Calculated properties

| Formula | Space group | System | Method | Remark | Result |
|---|---|---|---|---|---|
| monoclinic ordered In<sub>1.75</sub>Ga<sub>0.25</sub>O<sub>3</sub> | #15 | point defect Si<sub>Ga</sub> | r2SCAN with HSE06 band edges | - | transition level above valence band (+1/0) 2.63 eV; transition level below conduction band (+1/0) 0.02 eV |
| YRh12B6 | R-3m | - | r2SCAN meta-GGA | - | states at the Fermi level per eV per atom of its element (Y 4d) 0.36; states at the Fermi level per eV per atom of its element (Rh 4d) 0.98; states at the Fermi level per eV per atom of its element (B 2p) 0.13 |
| tetragonal Ta<sub>3</sub>W<sub>5</sub> | #119 | - | BEEF-vdW | - | volume 16.8 Å³/atom |
| tetragonal CuAl<sub>2</sub>(211) contact on monoclinic Y<sub>2</sub>GeO<sub>5</sub>(20-1) | - | - | r2SCAN+rVV10 with HSE06 band edges | this method failed a lab check: a barrier's change between two metals on one substrate | electron barrier 1.46 eV; hole barrier 4.40 eV |
| Mg14MnVO16 | P4/mmm | - | r2SCAN+U | - | mean Bader basin volume (Mg) 4.5 Å³; mean Bader basin volume (Mn) 9.0 Å³; mean Bader basin volume (V) 9.4 Å³; mean Bader basin volume (O) 13.9 Å³ |
| rock-salt strontium oxide | #225 | point defect O<sub>i</sub> | r2SCAN with HSE06 band edges | - | zero phonon line (hole capture at charge -2) 2.79 eV; relaxation energy (hole capture at charge -2) 1.34 eV; mean phonon energy (hole capture at charge -2) 36 meV; lower bound on the Huang Rhys factor (hole capture at charge -2) 37.3; classical barrier to nonradiative capture (hole capture at charge -2) 0.39 eV; emission peak if radiative (hole capture at charge -2) 1.45 eV |
| orthorhombic strontium peroxide | #63 | point defect Y<sub>Sr</sub>, 1/12 substitution | HSE06 hybrid DFT | doubtful: it includes the strain energy of another functional's geometry | substitution energy -1.80 eV |
| tetragonal ZnGaAlS<sub>4</sub> | #82 | at a temperature of 600 K | r2SCAN meta-GGA | - | median free path (heat carriers) 89 nm; median speed (heat carriers) 3.0 km/s; median lifetime (heat carriers) 26 ps |
| monoclinic Rb<sub>2</sub>Nd<sub>2</sub>NpS<sub>6</sub> | #12 | - | r2SCAN+rVV10 | - | hole mass (along a) 3.5 m_e; hole mass (along b) 45 m_e |
| trigonal CaBe<sub>2</sub>P<sub>2</sub> | #164 | - | HSE06 + spin-orbit coupling | - | undoped conductivity over relaxation time (a, 900 K) 0.0045 ×10¹⁸ per Ω m s; undoped conductivity over relaxation time (c, 900 K) 0.0012 ×10¹⁸ per Ω m s |
| tetragonal CoPt<sub>8</sub> | #139 | P = 5 GPa | HSE06 hybrid DFT | - | calculated band gap 0.00 eV |
| K₄S₅U | I4 | - | r2SCAN+rVV10 shifted to the HSE06 gap | - | refractive index at long wavelengths 2.13; electronic permittivity 4.52; refractive index at 589 nm 2.34; birefringence at long wavelengths 0.095; birefringence at 589 nm 0.087; onset of direct absorption at 1 per μm 2.43 eV |